formula	space group	method	result
P2S6Sn	R3, #146	r²SCAN+rVV10 and r²SCAN	electron polaron coupling constant α 0.859; e⁻ polaron binding energy 26 meV; electron-polaron mass m_pol 0.53 m₀; hole Fröhlich parameter αh 1.42; h⁺ polaron binding energy 42 meV; polaron effective mass mp* (holes) 1.6 m₀
InAlSeS2	Cmc21	r²SCAN+rVV10 and r²SCAN	electron polaron coupling constant α 0.791; e⁻ polaron binding energy 28 meV; electron-polaron mass m_pol 0.34 m₀; hole Fröhlich parameter αh 1.41; h⁺ polaron binding energy 50 meV; polaron effective mass mp* (holes) 1.1 m₀
AlO6Y3	Cmc2_1, #36	DFT-r2SCAN	electron polaron coupling constant α 2.33; e⁻ polaron binding energy 167 meV; electron-polaron mass m_pol 1.1 m₀; hole Fröhlich parameter αh 4.67; h⁺ polaron binding energy 347 meV; mean energy of the longitudinal polar phonons 69 meV
Mg2FeH6	Fm-3m	DFT-r2SCAN	electron polaron coupling constant α 2.38; e⁻ polaron binding energy 130 meV; electron-polaron mass m_pol 1.6 m₀; mean energy of the longitudinal polar phonons 53 meV